Br2 Cu3 O6 Te2 [No. 12], calculated at 300 K
functional: r2SCAN+rVV10
lattice thermal conductivity κL in the a direction: 1.7 W/(m K)
lattice thermal conductivity along the b axis: 3.6 W/(m K)
κL along c: 0.78 W/(m K)

BaHI(001) with a Ni₃P(110) overlayer
functional: r2SCAN+rVV10
shortest film–substrate distance: 2.61 Å
interface dipole: 0.68 eV

Ir1 La3 O7 [No. 63]
functional: r2SCAN shifted to the HSE06 gap
calculated absorption threshold measured from the band-gap energy: 0.02 eV
direct absorption edge (α = 10 μm⁻¹): 2.17 eV
direct absorption coefficient at 589 nm: 1.8 per μm
ideal solar cell efficiency η (thickness L = 0.5 μm, direct absorption): 28.5 %

C₆H₆MnN₄S₂ [No. 14]
functional: r2SCAN+rVV10
energy above the convex hull: 245 meV atom⁻¹
cohesive energy: 4.74 eV per atom
density: 1.70 g/cm³